Simulation summary

Within r2SCAN, CaMgPtGa in C2/m, no. 12 is found to have a Ca 3d partial density of states at the Fermi level per eV per Ca atom of 0.43, a Pt 5d partial density of states at the Fermi level per eV per Pt atom of 0.21, a Ga 4s partial density of states at the Fermi level per eV per Ga atom of 0.065 and a Ga 4p partial density of states at the Fermi level per eV per Ga atom of 0.63. Within r2SCAN, YScMgGa in F4̄3m, no. 216 is found to have an Y 4d partial density of states at the Fermi level per eV per Y atom of 0.92, a Sc 3d partial density of states at the Fermi level per eV per Sc atom of 1.17, a Ga 4s partial density of states at the Fermi level per eV per Ga atom of 0.010 and a Ga 4p partial density of states at the Fermi level per eV per Ga atom of 0.055. Within r2SCAN, Sc₄Sb₃P in Cmmm, no. 65 is found to have a Sc 3d partial density of states at the Fermi level per eV per Sc atom of 0.20, a Sb 5s partial density of states at the Fermi level per eV per Sb atom of 0.001, a Sb 5p partial density of states at the Fermi level per eV per Sb atom of 0.10 and a P 3p partial density of states at the Fermi level per eV per P atom of 0.055. Within r²SCAN+rVV10, SrAgBi in Pnma, no. 62 is found to have a Sr 4d partial density of states at the Fermi level per eV per Sr atom of 0.008, an Ag 4d partial density of states at the Fermi level per eV per Ag atom of 0.002, a Bi 6s partial density of states at the Fermi level per eV per Bi atom of 0.001 and a Bi 6p partial density of states at the Fermi level per eV per Bi atom of 0.011. Within r2SCAN, Sc₆Ni₅Cu in Cmmm, no. 65 is found to have a Sc 3d partial density of states at the Fermi level per eV per Sc atom of 0.59, a Ni 3d partial density of states at the Fermi level per eV per Ni atom of 0.44 and a Cu 3d partial density of states at the Fermi level per eV per Cu atom of 0.13. Within r2SCAN, Mg₂Au₅Al in Pbam, no. 55 is found to have an Au 5d partial density of states at the Fermi level per eV per Au atom of 0.063 and an Al 3p partial density of states at the Fermi level per eV per Al atom of 0.34. Ca₂Cu₅Al₅ in Pmmm, no. 47 was studied in r2SCAN, where its Ca 3d partial density of states at the Fermi level per eV per Ca atom equals 0.45, its Cu 3d partial density of states at the Fermi level per eV per Cu atom equals 0.10 and its Al 3p partial density of states at the Fermi level per eV per Al atom equals 0.39. Within r2SCAN, CoPt₃ in P6̄m2, no. 187 is found to have a Co 3d partial density of states at the Fermi level per eV per Co atom of 1.43 and a Pt 5d partial density of states at the Fermi level per eV per Pt atom of 0.74. La₂SbO in P4/nmm, no. 129 was studied in r²SCAN+rVV10, where its La 5d partial density of states at the Fermi level per eV per La atom equals 0.84, its La 4f partial density of states at the Fermi level per eV per La atom equals 0.10, its Sb 5s partial density of states at the Fermi level per eV per Sb atom equals 0.003, its Sb 5p partial density of states at the Fermi level per eV per Sb atom equals 0.061 and its O 2p partial density of states at the Fermi level per eV per O atom equals 0.039. Cr₂FeC₂ in Cmcm, no. 63 was studied in r2SCAN, where its Cr 3d partial density of states at the Fermi level per eV per Cr atom equals 0.81, its Fe 3d partial density of states at the Fermi level per eV per Fe atom equals 0.96 and its C 2p partial density of states at the Fermi level per eV per C atom equals 0.10. Within r2SCAN, V₁₂CrSn₃ in Pmmm, no. 47 is found to have a V 3d partial density of states at the Fermi level per eV per V atom of 0.96, a Cr 3d partial density of states at the Fermi level per eV per Cr atom of 0.46, a Sn 5s partial density of states at the Fermi level per eV per Sn atom of 0.014 and a Sn 5p partial density of states at the Fermi level per eV per Sn atom of 0.12. RbZr₂Se₆ in Immm, no. 71 was studied in r²SCAN+rVV10, where its Zr 4d partial density of states at the Fermi level per eV per Zr atom equals 0.043 and its Se 4p partial density of states at the Fermi level per eV per Se atom equals 0.086.